{"compound": "Cr5 Ge3", "space_group": "No. 140", "system": "at 300 K", "method": "r2SCAN meta-GGA", "remark": "metallic, and in good metals electrons carry most of the heat; the lattice part leaves out scattering by electrons, so may be too high", "κL,a [W/m-K]": 3.0, "b-direction phonon thermal conductivity kph [W/m-K]": 3.0, "κL along c [W/m-K]": 2.0}
{"compound": "F6 Rh1 Sc1", "space_group": "No. 148", "system": "at 600 K", "method": "r2SCAN meta-GGA", "κL,a [W/m-K]": 3.6, "b-direction phonon thermal conductivity kph [W/m-K]": 3.6, "κL along c [W/m-K]": 5.2}
{"compound": "Sr2AgAuO4", "space_group": "C2/m", "system": "at 300 K", "method": "r2SCAN meta-GGA", "κL [W/m-K]": 6.0, "κ_lat without phonon-isotope scattering [W/m-K]": 6.0, "phonon thermal conductivity for a grain size of 100 nm [W/m-K]": 4.2, "lattice thermal diffusivity [mm²/s]": 2.6, "heat capacity at constant volume (Cv) [MJ/(m³ K)]": 2.27, "mode-heat-capacity-weighted average anharmonic linewidth as a percentage of frequency": 2.2}
{"compound": "BaB2Se6", "space_group": "Cmce", "system": "at 300 K", "method": "r2SCAN meta-GGA", "κL,a [W/m-K]": 0.61, "b-direction phonon thermal conductivity kph [W/m-K]": 0.65, "κL along c [W/m-K]": 0.16}